First-principles data

Sc2RhGa3 (P6_3/mmc, no. 194)
functional: r2SCAN meta-GGA
avg. Bader vol. (Sc): 12.0 Å^3
avg. Bader vol. (Rh): 22.3 Å^3
avg. Bader vol. (Ga): 17.8 Å^3

CsCaInCl6 (P312, no. 149)
functional: r2SCAN+rVV10
avg. Bader vol. (Cs): 39.2 Å^3
avg. Bader vol. (Ca): 13.1 Å^3
avg. Bader vol. (In): 13.6 Å^3
avg. Bader vol. (Cl): 34.5 Å^3

La2Pt3CuSi4 (P-4m2)
functional: r2SCAN meta-GGA
avg. Bader vol. (La): 20.1 Å^3
avg. Bader vol. (Pt): 23.9 Å^3
avg. Bader vol. (Cu): 14.4 Å^3
avg. Bader vol. (Si): 13.6 Å^3

lacunar spinel GaV4S8 (F-43m, no. 216)
functional: r2SCAN meta-GGA
avg. Bader vol. (Ga): 12.5 Å^3
avg. Bader vol. (V): 9.2 Å^3
avg. Bader vol. (S): 22.4 Å^3

SrMg2Al2N4 (Cm, no. 8)
functional: r2SCAN meta-GGA
avg. Bader vol. (Sr): 16.3 Å^3
avg. Bader vol. (Mg): 5.1 Å^3
avg. Bader vol. (Al): 4.0 Å^3
avg. Bader vol. (N): 19.1 Å^3

C12H10ClN3O4 (P-1)
functional: r2SCAN+rVV10
avg. Bader vol. (C): 9.6 Å^3
avg. Bader vol. (H): 4.7 Å^3
avg. Bader vol. (O): 17.2 Å^3
avg. Bader vol. (N): 11.8 Å^3
avg. Bader vol. (Cl): 26.0 Å^3

Ca2Au4InGa3 (P-4m2, no. 115)
functional: r2SCAN meta-GGA
avg. Bader vol. (Ca): 14.8 Å^3
avg. Bader vol. (Au): 27.4 Å^3
avg. Bader vol. (In): 20.8 Å^3
avg. Bader vol. (Ga): 17.0 Å^3

BaSrCdSb2 (Cmc21)
functional: r2SCAN+rVV10
avg. Bader vol. (Ba): 31.5 Å^3
avg. Bader vol. (Sr): 20.4 Å^3
avg. Bader vol. (Cd): 25.8 Å^3
avg. Bader vol. (Sb): 48.7 Å^3

Nd3RuO7 (Amm2, no. 38)
functional: r2SCAN meta-GGA
avg. Bader vol. (Nd): 16.4 Å^3
avg. Bader vol. (Ru): 9.9 Å^3
avg. Bader vol. (O): 13.6 Å^3

Ag4Au3Ga (Immm, no. 71)
functional: r2SCAN meta-GGA
avg. Bader vol. (Ag): 16.5 Å^3
avg. Bader vol. (Au): 19.3 Å^3
avg. Bader vol. (Ga): 14.2 Å^3

Sc4FeIr3 (I4/mmm, no. 139)
functional: r2SCAN meta-GGA
avg. Bader vol. (Sc): 9.8 Å^3
avg. Bader vol. (Fe): 17.6 Å^3
avg. Bader vol. (Ir): 25.2 Å^3

NaAg2SbCl6 (R3, no. 146)
functional: r2SCAN+rVV10
avg. Bader vol. (Na): 9.2 Å^3
avg. Bader vol. (Ag): 20.4 Å^3
avg. Bader vol. (Sb): 18.9 Å^3
avg. Bader vol. (Cl): 30.0 Å^3

ScZr2Ni4Si4 (Immm)
functional: r2SCAN meta-GGA
avg. Bader vol. (Sc): 10.9 Å^3
avg. Bader vol. (Zr): 12.9 Å^3
avg. Bader vol. (Ni): 13.3 Å^3
avg. Bader vol. (Si): 16.6 Å^3

Fr2K2OI2 (I4/mmm, no. 139)
functional: r2SCAN+rVV10
avg. Bader vol. (Fr): 45.8 Å^3
avg. Bader vol. (K): 21.5 Å^3
avg. Bader vol. (O): 21.5 Å^3
avg. Bader vol. (I): 57.5 Å^3

Pd4Zn3In (R-3m, no. 166)
functional: r2SCAN meta-GGA
avg. Bader vol. (Pd): 17.3 Å^3
avg. Bader vol. (Zn): 11.6 Å^3
avg. Bader vol. (In): 15.1 Å^3

RhAuBi6 (R-3, no. 148)
functional: r2SCAN+rVV10
avg. Bader vol. (Rh): 20.6 Å^3
avg. Bader vol. (Au): 26.1 Å^3
avg. Bader vol. (Bi): 29.5 Å^3